DFT results

- lautite (CuAsS): HSE06 total magnetic moment 0.00 μB per formula unit
- U-Co-Pt-Sn compound U2CoPtSn [Pmc21, No. 26]: OFR2 (remark: another spin order may be lower) net magnetic moment per f.u. 2.71 μB
- Hf3TaWSi3N [P-31m]: r2SCAN magnetic moment 0.00 μB/formula unit
- SrBrCl [P4/nmm, No. 129]: PBEsol total spin moment 0.00 μB/formula unit
- RuCoBr6 [P-31m]: LDA (remark: doubtful: the smearing may have much effect on the result; another spin order may be lower) magnetic moment 0.91 μB/formula unit
- Sr2Co3O3S2 [Pbam, No. 55]: PBEsol (remark: not the ground state) magnetic moment 5.92 μB/formula unit
- Sr3NiOs2O9 [P-3m1]: r2SCAN magnetic moment 0.00 μB per formula unit
- niobium selenide (Nb5Se2) [I4/mmm, No. 139]: r2SCAN+rVV10 total magnetic moment per formula unit 0.00 μB
- scandium zirconium nitride (ScZr2N) [R3m, No. 160]: r2SCAN net magnetic moment 0.00 μB per formula unit
- Mn-Fe-Pd-Ni compound MnFePdNi5 [Immm, No. 71]: PBEsol (remark: another spin order may be lower) total spin moment 9.65 μB per formula unit
- manganese iron germanide (Mn2Fe3Ge3) [R-3m, No. 166]: rVV10 (remark: doubtful; another spin order may be lower) net magnetic moment per f.u. 2.04 μB
- LaMnZn2 [P4/mmm]: WC (remark: another spin order may be lower) total magnetic moment per formula unit 3.27 μB
- Fe-Ir compound Fe5Ir4 [R-3m, No. 166]: r2SCAN total magnetic moment 3.31 μB/formula unit
- Hf2Si3Bi2 [I4/mmm]: r2SCAN+rVV10 net magnetic moment 0.00 μB per formula unit
- titanium selenide (Ti3Se) [I-4, No. 82]: r2SCAN total spin moment per formula unit 0.00 μB
- Sr4PtBO3N [P4/nmm]: LDA magnetic moment 0.00 μB per formula unit
- manganese cobalt gallium arsenide (Mn2Co4GaAs) [P4/mmm, No. 123]: r2SCAN magnetic moment 10.07 μB per formula unit
- manganese iridium gallium germanide (MnIr4Ga6Ge2) [I4122, No. 98]: r2SCAN total magnetic moment 0.00 μB/formula unit
- GdCo3Pt2 [P6/mmm]: HISS (remark: another spin order may be lower) total magnetic moment per formula unit 14.32 μB
- MnBi [P63/mmc]: revTPSS total spin moment 3.49 μB/formula unit
- barium yttrium tungsten oxide (Ba2YWO6) [Fm-3m, No. 225]: r2SCAN (remark: the magnetic order is undecided) total magnetic moment per formula unit 0.00 μB
- Ti-Bi compound TiBi [P63/mmc, No. 194]: r2SCAN net moment per formula unit 0.00 μB
- Be19Sn3Ge20P38 [P2, No. 3]: r2SCANh net moment per formula unit 0.00 μB
- WMoO4 [Cmmm]: r2SCAN+U magnetic moment 4.00 μB per formula unit
- Li-Hf-Fe compound Li16Hf6Fe7 [Fm-3m, No. 225]: PBE (remark: another spin order may be lower) total spin moment 13.98 μB per formula unit
- scandium hafnium hydride (Sc2HfH6) [P-3m1, No. 164]: r2SCAN+D4 net moment 0.00 μB/formula unit
- NiVAsO6 [Cc]: HSE06 (remark: another spin order may be lower) total spin moment 2.00 μB/formula unit
- gallium fluoride (GaF3) [Cmcm, No. 63]: r2SCAN total spin moment 0.00 μB per formula unit
- WOsB4 [P-6m2]: r2SCAN net moment per formula unit 0.00 μB
- Ni3AlAg2Cu9 [Cm]: r2SCAN (remark: another spin order may be lower) total spin moment 0.89 μB/formula unit
- Mg-Fe compound MgFe2 [Fd-3m, No. 227]: PBE net moment 3.6 μB/formula unit
- hafnium zirconium germanide (HfZrGe4) [Amm2, No. 38]: r2SCAN magnetic moment 0.00 μB per formula unit